Computed values

r2SCAN+U gives RbCr4O8 [I4/m] a total spin moment per formula unit of 9.00 μB.

r2SCAN+U predicts that CsCrCl3 [I4/mcm] has a total spin moment per formula unit of 4.0 μB.

r2SCAN+D4 gives Y3Fe5O12 garnet a total spin moment per formula unit of 5.0 μB.

r2SCAN gives La2AgSn2 [C2/m] a total spin moment per formula unit of 0.00 μB.

r2SCAN gives Mn2Au3Al [Cmmm] a total spin moment per formula unit of 0.00 μB.

rev-vdW-DF2 gives BaTiSe3 [P63/mmc] a total spin moment per formula unit of 0.00 μB.

r2SCAN predicts that MnPt5Sn [P4/mmm] has a total spin moment per formula unit of 4.3 μB.

r2SCAN predicts that Zr2NbC3 [P63/mmc] has a total spin moment per formula unit of 0.00 μB.